First-principles data

compound  symmetry  functional  result
wurtzite gallium monophosphide  -  LDA  volume of the conventional unit cell (4 atoms) 78.81 Å³
Ga<sub>4</sub>Zn<sub>2</sub>Mg<sub>3</sub>  C2/m  r²SCAN  conventional cell volume 322.4 Å³; number of atoms in the cell 18
CuIr  R-3m  r²SCAN  cell volume (hexagonal axes, Z = 3) 78.97 Å³
Au<sub>2</sub>BaO<sub>4</sub>  Pnma  r²SCAN  cell volume (Z = 4) 500.9 Å³
Ta3Ru2W  P4/mmm  AM05  volume of the unit cell 95.02 Å³; number of formula units Z 1
WMoSi4  P4/mmm  PET-OMAD-S (machine-learned potential)  unit cell volume 79.95 Å³; number of formula units Z 1
ZnRb<sub>2</sub>GeSe<sub>4</sub>  P4/nbm  GGA-PBEsol  unit cell volume 439.4 Å³; number of atoms in the cell 16; volume per atom 27.47 Å³
NiCo<sub>2</sub>TiSi<sub>2</sub>  Pmn2<sub>1</sub>  r²SCAN  volume of the unit cell (Z = 2) 142.3 Å³
Ga<sub>4</sub>Al<sub>4</sub>CaBa  Cmmm  GGA-PBE  unit cell volume 437.7 Å³; number of formula units Z 2; volume per atom 21.89 Å³
Ba<sub>8</sub>Bi<sub>3</sub>C<sub>6</sub>H<sub>6</sub>Te<sub>3</sub>I<sub>4</sub>F<sub>15</sub>  P3  rev-vdW-DF2  conventional cell volume (Z = 1) 943.6 Å³; volume per atom 20.97 Å³
ZrTaAu8  Cmmm  HSEsol  conventional cell volume 347.5 Å³; number of formula units Z 2; volume per atom 17.38 Å³
AlNi<sub>4</sub>Sc  F-43m  r²SCAN  cell volume V (24 atoms) 301.4 Å³; volume per atom 12.56 Å³
Mn<sub>2</sub>PbO<sub>4</sub>  P-1  r2SCAN+U+rVV10  unit cell volume 181.0 Å³; number of formula units Z 2
Zn<sub>2</sub>SnO<sub>4</sub> (dizinc stannate)  Pbam  MACE-MPA-0 (machine-learned potential)  cell volume V 169.4 Å³; number of atoms in the cell 14
NH<sub>4</sub>B<sub>5</sub>O<sub>8</sub>·4H<sub>2</sub>O  I-4  r2SCAN+rVV10  unit cell volume 1374 Å³; number of atoms in the cell 120
cubic rubidium hexaiodotellurate(IV)  -  r²SCAN  cell volume V 1633 Å³; number of formula units Z 4
CoV<sub>3</sub>B<sub>2</sub>  Pmm2  r²SCAN  volume of the unit cell (Z = 2) 120.7 Å³
HgCsSbTe<sub>3</sub>  Cc  r2SCAN+rVV10  unit cell volume 878.2 Å³; number of atoms in the cell 24
NbCs<sub>3</sub>O<sub>4</sub>  I-42m  r²SCAN  unit cell volume (16 atoms) 415.5 Å³
Co<sub>5</sub>TiS<sub>6</sub>  P-31m  PET-OMat-S (machine-learned potential)  unit cell volume 157.9 Å³; number of formula units Z 1; volume per atom 13.16 Å³
Sb<sub>7</sub>As  R3m  GGA-PBE  volume of the unit cell (hexagonal axes, Z = 3) 743.1 Å³; volume per atom 30.96 Å³
CaPd<sub>5</sub>Se  P4/mmm  LDA  volume of the conventional unit cell (7 atoms) 113.0 Å³
CaAg<sub>2</sub>C<sub>2</sub>O<sub>6</sub>  P-3  r2SCAN+rVV10  volume of the conventional unit cell (Z = 1) 142.3 Å³
C23H11F5O2S2  P-1  rVV10  unit cell volume 903.6 Å³; number of atoms in the cell 86
MoTe<sub>3</sub>O<sub>9</sub>  R-3  r2SCAN+rVV10  unit-cell volume (hexagonal axes) 1090 Å³; number of formula units Z 6; volume per atom 13.98 Å³
SrAg2Te2  C2/c  HISS  unit-cell volume (Z = 4) 633.8 Å³
Cd<sub>3</sub>Y  Cmcm  r²SCAN  conventional cell volume (16 atoms) 373.4 Å³; volume per atom 23.34 Å³
CoFe<sub>3</sub>  Immm  MACE-MPA-0 (machine-learned potential)  cell volume V 94.20 Å³; number of formula units Z 2
Fe3PdPt2  Imma  r²SCAN  cell volume 331.9 Å³; number of atoms in the cell 24; volume per atom 13.83 Å³
MoIrNiZn  I-4m2  SevenNet-l3i5 (machine-learned potential)  volume of the conventional unit cell 108.6 Å³; number of atoms in the cell 8
In (indium metal)  Im-3m  GGA-PBEsol  unit cell volume (2 atoms) 50.87 Å³
GaInNAs  R3m  GGA-PBE  unit cell volume (hexagonal axes) 473.3 Å³; number of atoms in the cell 24